* SnCdMgS$_3$ in P3m1, ε$_{biax}$ = +0.5% in the (11-20) plane: DFT-HSE06 calculated smallest direct gap 1.784 eV, energy relative to the unstrained cell 0.399 meV/atom, mean in-plane stress, positive in tension 0.610 GPa
* Cd$_2$SO$_6$H$_2$ in C2/c, F substituting for O (FO), Wyckoff site 8f, x = 0.18, y = 0.13, z = 0.8, optimal growth conditions for forming this defect: r2SCAN with HSE06 band edges formation energy with Fermi level in mid gap 0.41 eV
* ThSiS in I4/mmm, electrons: r2SCAN + spin-orbit coupling (remark: The undoped crystal's own electrons and holes change the coefficient by 10 μV/K or more up to 10²¹ per cm³ at 300 K, up to 10²¹ at 600 K and up to 10²¹ at 900 K, and the second set's often at heavier doping and lower temperature too. Those values, of which some even have their sign reversed, hang on the overlap, and on giving electrons and holes the same relaxation time. r2SCAN can close a real gap. HSE06 gives these bands no gap) Seebeck coefficient at 600 K (doping 1e+18 per cm³) 61 μV/K, Seebeck coefficient at 600 K (doping 1e+19 per cm³) 60 μV/K, Seebeck coefficient at 600 K (doping 1e+20 per cm³) 58 μV/K
* CrNa$_2$F$_4$ in P2$_1$/c: DFT-HSE06 electronic permittivity 2.02, refractive index 1.42, birefringence 0.036, reflectance below the gap 0.030, electronic polarisability 5.38 Å³ per formula unit